Computed values

According to r2SCAN+rVV10, Y4Sb3S in Cmmm, No. 65 has a worst-axis resistivity scaling figure of merit ρ0 × λ of 29.1 ×10⁻¹⁶ Ω m². According to r²SCAN, Mg4In4Ga in I4/mmm, No. 139 has a worst-axis resistivity scaling figure of merit ρ0 × λ of 11.3 ×10⁻¹⁶ Ω m². According to r²SCAN, VNi2Pt5 in Pbam has a worst-axis resistivity scaling figure of merit ρ0 × λ of 17.7 ×10⁻¹⁶ Ω m² and a degree of spin polarization of the current of 5 %. At the r²SCAN level, Sc6PS3 in P21/m shows a worst-axis resistivity scaling figure of merit ρ0 × λ of 43.7 ×10⁻¹⁶ Ω m². According to r²SCAN, Zn5Al7 in Pmm2, No. 25 has a worst-axis resistivity scaling figure of merit ρ0 × λ of 8.42 ×10⁻¹⁶ Ω m². At the r²SCAN level, V3W4Mo4 in C2/m, No. 12 shows a worst-axis resistivity scaling figure of merit ρ0 × λ of 11.4 ×10⁻¹⁶ Ω m². At the r²SCAN level, TiNiC in P-62m, No. 189 shows a worst-axis resistivity scaling figure of merit ρ0 × λ of 55.6 ×10⁻¹⁶ Ω m². At the r²SCAN level, YRh4B4 in P4_2/n, No. 86 shows a worst-axis resistivity scaling figure of merit ρ0 × λ of 44.6 ×10⁻¹⁶ Ω m². At the r²SCAN level, Sr6Au2O in P2_1/c, No. 14 shows a worst-axis resistivity scaling figure of merit ρ0 × λ of 47.4 ×10⁻¹⁶ Ω m². According to r²SCAN, HfTa2Ga in Cmcm, No. 63 has a worst-axis resistivity scaling figure of merit ρ0 × λ of 24.7 ×10⁻¹⁶ Ω m². At the r²SCAN level, MgCoRh2C in P4/mmm, No. 123 shows a worst-axis resistivity scaling figure of merit ρ0 × λ of 30.2 ×10⁻¹⁶ Ω m². According to r²SCAN, Y2Ru3IrGe4 in P-4m2 has a worst-axis resistivity scaling figure of merit ρ0 × λ of 20.8 ×10⁻¹⁶ Ω m². According to r²SCAN, CrFe6Al5 in Cmmm, No. 65 has a worst-axis resistivity scaling figure of merit ρ0 × λ of 68.1 ×10⁻¹⁶ Ω m². According to r²SCAN, Ba3MgGa3 in P6_3/mmc, No. 194 has a worst-axis resistivity scaling figure of merit ρ0 × λ of 70.6 ×10⁻¹⁶ Ω m² and a degree of spin polarization of the current of -21 %. At the r²SCAN level, TiTaMo in Cmcm shows a worst-axis resistivity scaling figure of merit ρ0 × λ of 15.7 ×10⁻¹⁶ Ω m². According to r²SCAN, Sc6Ni5Ga in Cmmm has a worst-axis resistivity scaling figure of merit ρ0 × λ of 10.7 ×10⁻¹⁶ Ω m².